Computed values

r2SCAN run on GaTiRh2 (No. 139) finished: L* (CIELAB colour) = 76, a* = 0.00, b* = -1, CIELAB chroma C* = 1
r2SCAN run on GaAgMg2Ba (No. 107) finished: L* (CIELAB colour) = 84, a* = -3, b* = 1, CIELAB chroma C* = 3
r2SCAN run on Y3Rh2Ge4 (C2/m) finished: L* (CIELAB colour) = 75, a* = 1, b* = 2, CIELAB chroma C* = 2
r2SCAN run on CuIrRhZr (No. 47) finished: L* (CIELAB colour) = 81, a* = 1, b* = -2, CIELAB chroma C* = 2
r2SCAN run on VCr4Al (P4/mmm) finished: L* (CIELAB colour) = 77, a* = 1, b* = -2, CIELAB chroma C* = 2
r2SCAN run on GaIn11Ba (No. 12) finished: L* (CIELAB colour) = 93, a* = 0.00, b* = 0.00, CIELAB chroma C* = 0.00
r2SCAN run on Zn2Au4Hf (No. 166) finished: L* (CIELAB colour) = 83, a* = 0.00, b* = 3, CIELAB chroma C* = 3
r2SCAN+rVV10 run on HfZrBi4 (P2/m) finished: L* (CIELAB colour) = 80, a* = 1, b* = 2, CIELAB chroma C* = 3